Task: estimate the r2SCAN meta-GGA result for the (110) Si₂Ta surface [#139].
Answer: surface energy γ 2.3 J/m²

Q: What does r2SCAN meta-GGA give for the (010) surface of BaY2MgO5 [Pnma]?
A: The surface energy γ is 1.3 J/m².